Computed values

La₃InTe₂ (Immm, orthorhombic) was studied in r2SCAN, where its volume of the unit cell (Z = 2) equals 418.8 Å³.
CdBeS₂ (Pna2₁, orthorhombic) was studied in r2SCAN, where its volume of the conventional unit cell equals 305.8 Å³ and its number of atoms in the cell equals 16.
Cu2Ti2O5 (C2/m) was studied in r2SCAN, where its unit cell volume (Z = 4) equals 525.6 Å³.
Within r²SCAN+U, MnP₂O₈ (C2/c, monoclinic) is found to have a unit cell volume of 545.6 Å³ and a number of formula units Z of 4.